Computed values

## I-42d MgGeP2(001) on P-4m2 AlGaAs2(001) [zincblende (100)]
r2SCAN+rVV10 results
remark: not checked against measurements
valence band discontinuity ΔEv (positive if higher in MgGeP2): -0.37 eV
conduction band discontinuity ΔEc (positive if higher in MgGeP2): -0.06 eV

## Fm-3m BaTe (100) deposited on R-3m UO2F2 (0001)
r2SCAN+rVV10 with HSE06 band edges results
valence band discontinuity ΔEv (positive if higher in BaTe): 3.26 eV
conduction band discontinuity ΔEc (positive if higher in BaTe): 0.99 eV